mBJ run on Zn2Pb2GeO8 (C2/m, #12) finished: m_e* = 0.34 m0
HSE06+D3 run on C14H14Cl2HgN2O (P-1, #2) (remark: doubtful) finished: m_e* = 3.40 m0
DFT-PBEsol run on CuZnHgBS4 (I-4, #82) finished: m_e* = 0.17 m0
hybrid DFT (HSE06) run on ScZn3GaO6 (R3m, #160) finished: m_e* = 0.34 m0
DFT-PBEsol run on magnesium niobate (C2/m, #12) (remark: doubtful) finished: m_e* = 1.60 m0
r²SCAN+rVV10 run on Ca2PbSi3O9 (P-1) finished: m_e* = 1.22 m0
r²SCAN+rVV10 run on defect stannite cadmium indium telluride finished: m_e* = 0.14 m0; vs observed: CdIn2Te4 (I-4): electron mass = 0.15 m_e (approximate, thermoelectric power)
r²SCAN+rVV10 run on C18H12Lu2O14 (P-1, #2) finished: m_e* = 3.60 m0